First-principles data

| formula | symmetry | functional | remark | result | experimental value |
|---|---|---|---|---|---|
| tetragonal gallium phosphate | I-4 | r2SCAN | - | ∂Eg/∂p 34.0 meV/GPa; theoretical band gap volume deformation potential -0.85 eV; theoretical direct band gap deformation potential ∂Eg,dir/∂ln V -2.76 eV; bulk modulus B 24.9 GPa | - |
| cubic sodium arsenide | Fm-3m | r2SCAN | - | ∂Eg/∂p 148 meV/GPa; theoretical band gap volume deformation potential -4.08 eV; theoretical direct band gap deformation potential ∂Eg,dir/∂ln V -4.08 eV; bulk modulus B 27.5 GPa | Na3As (β): bulk modulus 35.4 GPa |
| monoclinic lead tetrachloride | C2/c | r2SCAN+rVV10 | - | ∂Eg/∂p -210 meV/GPa; theoretical band gap volume deformation potential 2.06 eV; theoretical direct band gap deformation potential ∂Eg,dir/∂ln V 2.06 eV; bulk modulus B 9.8 GPa | - |
| Ca3TeO6 | P21/c | r2SCAN | - | ∂Eg/∂p 62.1 meV/GPa; theoretical band gap volume deformation potential -7.80 eV; theoretical direct band gap deformation potential ∂Eg,dir/∂ln V -8.38 eV; bulk modulus B 125 GPa | - |
| AlPO4 | C2 | r2SCAN | - | ∂Eg/∂p 92.5 meV/GPa; theoretical band gap volume deformation potential -0.99 eV; theoretical direct band gap deformation potential ∂Eg,dir/∂ln V -0.89 eV; bulk modulus B 10.7 GPa | AlPO4 (berlinite, P3121): bulk modulus 36 GPa (single crystal, isothermal, K' assumed 4, diamond anvil cell XRD) |
| monoclinic NaVF4 | P21/c | r2SCAN+U | - | ∂Eg/∂p 12.5 meV/GPa; theoretical band gap volume deformation potential -0.57 eV; theoretical direct band gap deformation potential ∂Eg,dir/∂ln V -0.61 eV; d ln M/d ln V 0.02; bulk modulus B 45.3 GPa | - |
| triclinic LiLa2VO6 | P-1 | r2SCAN | - | ∂Eg/∂p -33.6 meV/GPa; theoretical band gap volume deformation potential 3.42 eV; theoretical direct band gap deformation potential ∂Eg,dir/∂ln V 3.52 eV; bulk modulus B 102 GPa | - |
| lammerite (copper(II) arsenate) | P21/c | r2SCAN | - | ∂Eg/∂p 5.1 meV/GPa; theoretical band gap volume deformation potential -0.55 eV; theoretical direct band gap deformation potential ∂Eg,dir/∂ln V -1.16 eV; d ln M/d ln V 0.16; bulk modulus B 109 GPa | - |
| Sm2O2Te | I4/mmm | r2SCAN | 4f levels left out | ∂Eg/∂p 23.6 meV/GPa; theoretical band gap volume deformation potential -1.91 eV; bulk modulus B 81.0 GPa | - |
| Ho2CdS4 spinel | - | r2SCAN+rVV10 | 4f levels left out | ∂Eg/∂p -15.1 meV/GPa; theoretical band gap volume deformation potential 1.10 eV; theoretical direct band gap deformation potential ∂Eg,dir/∂ln V 1.10 eV; bulk modulus B 72.6 GPa | - |
| Ho2ZnS4 | Pnma | r2SCAN | 4f levels left out | ∂Eg/∂p -24.0 meV/GPa; theoretical band gap volume deformation potential 1.75 eV; theoretical direct band gap deformation potential ∂Eg,dir/∂ln V 1.75 eV; bulk modulus B 72.9 GPa | - |
| monoclinic BaCuCrF7 | Cc | r2SCAN+U | - | ∂Eg/∂p 5.2 meV/GPa; theoretical band gap volume deformation potential -0.36 eV; theoretical direct band gap deformation potential ∂Eg,dir/∂ln V -0.34 eV; d ln M/d ln V 0.02; bulk modulus B 68.2 GPa | - |